I41/amd Sn(100) on F-43m SiGe(110) by r2SCAN+rVV10 (remark: this method failed a lab check: work of separation) → interfacial work of separation 1.41 J/m^2
P63/mmc GaSe(0001) on R-3 MgTiO3(0001) by r2SCAN+rVV10 → interfacial work of separation 0.369 J/m^2, minimum atom–atom distance between film and substrate 2.85 Å, interface dipole 0.201 eV
AlInAs2(112) [P-4m2] [zincblende (110)]/CaO2(001) [I4/mmm] by r2SCAN+rVV10 → interfacial work of separation 1.57 J/m^2, minimum atom–atom distance between film and substrate 1.73 Å, interface dipole 0.65 eV
WSi2(001) [I4/mmm]/Rb2TeCl6(100) [Fm-3m] by r2SCAN+rVV10 (remark: this method failed a lab check: work of separation) → interfacial work of separation 0.33 J/m^2